Computed values

Ti3Te (space group I-4) was studied in DFT-r2SCAN, where its total magnetic moment equals 0.18 μB/formula unit. Ba9 Bi3 N2 (space group P-3m1) was studied in r2SCAN+rVV10, where its magnetic moment equals 1.03 μB per formula unit. Fe2 Ir2 O7 (space group Fd-3m) was studied in DFT-HSE06 (remark: not the ground state; doubtful), where its magnetic moment per formula unit equals 8.00 μB. Within DFT-r2SCAN, Co1 Mg1 O6 Sr1 Y1 (space group Pc) (remark: the magnetic order is undecided) is found to have a total magnetic moment of 2.0 μB/formula unit. S3 Sn1 Zr1 (space group Pnma) was studied in DFT-r2SCAN, where its magnetic moment equals 0.00 μB/formula unit. La1 O12 Sr3 V4 (space group I4/m) was studied in r2SCAN+U, where its total moment μ_tot equals 0.00 μB per formula unit. Hg4 In1 Tl2 (space group R-3m) was studied in DFT-r2SCAN, where its magnetic moment per formula unit equals 0.00 μB. Ir1 Ni1 O6 Sr2 (space group I4/m) was studied in DFT-r2SCAN (remark: doubtful; other calculations of this phase find no net moment), where its magnetic moment per formula unit equals 5.0 μB. rock-salt NaBr (space group Fm-3m) was studied in DFT-r2SCAN, where its net magnetic moment equals 0.00 μB per formula unit. Co1 Ni2 Pd1 Pt2 (space group I-4m2) was studied in DFT-HSE06 (remark: another spin order may be lower), where its net magnetic moment equals 4.70 μB/formula unit. Fe1 La1 Rh1 Si2 (space group I-4m2) was studied in DFT-r2SCAN, where its total magnetic moment per formula unit equals 0.00 μB. H1 K3 O2 (space group R3c) was studied in DFT-r2SCAN, where its total spin moment equals 0.00 μB/formula unit. AgTaO3 (space group R-3) was studied in DFT-HSE06, where its total spin moment equals 0.00 μB/formula unit. Within DFT-r2SCAN, F7 In2 Na1 (space group C2) is found to have a net moment per formula unit of 0.00 μB. C2 Y2 Zr1 (space group P-3m1) was studied in r2SCAN+rVV10 (remark: the magnetic order is undecided), where its net magnetic moment equals 0.42 μB per formula unit. Ni1 Pt1 Rh1 Ru1 (space group Pmmm) was studied in DFT-PBEsol (remark: another spin order may be lower), where its net magnetic moment equals 0.75 μB/formula unit.